DFT results

La6PtP2Se3 (space group C2/m)
functional: r²SCAN+rVV10
net magnetic moment μ: 0.0 Bohr magnetons per atom

VRhIr (space group Cmcm)
functional: DFT (r2SCAN)
net magnetic moment μ: 0.0 Bohr magnetons per atom

CoRuSbTe3 (space group P21)
functional: r²SCAN+rVV10
net magnetic moment μ: 0.0 Bohr magnetons per atom

GdAl22O34 (space group P-1)
functional: DFT (r2SCAN)
net magnetic moment μ: 0.0 Bohr magnetons per atom

Ba4LaO5 (space group I4)
functional: DFT (r2SCAN)
net magnetic moment μ: 0.0 Bohr magnetons per atom

Cs2AgRuCl6 (space group P-3m1)
functional: r²SCAN+rVV10
net magnetic moment μ: 0.1 Bohr magnetons per atom

Cr4GaB4 (space group Immm)
functional: DFT (r2SCAN)
net magnetic moment μ: 0.0 Bohr magnetons per atom

Gd2TeI2 (space group R-3m)
functional: r²SCAN+rVV10
net magnetic moment μ: 0.0 Bohr magnetons per atom